Simulation summary

| compound | space group | functional | result |
|---|---|---|---|
| Cs2NaAlCl6 | Fm-3m | r²SCAN+rVV10 | Cl NQR frequency ν_NQR (highest line) 11.2 MHz |
| elpasolite Cs2NaUCl6 | - | r²SCAN+U | Cl NQR frequency ν_NQR (highest line) 2.39 MHz |
| cubic Bi1 Br6 Fr2 Na1 | No. 225 | r²SCAN+rVV10 | Br NQR frequency ν_NQR (highest line) 79.0 MHz |
| cubic Ca1 Cl6 Cs2 Sn1 | No. 225 | r²SCAN+rVV10 | Cl NQR frequency ν_NQR (highest line) 5.69 MHz |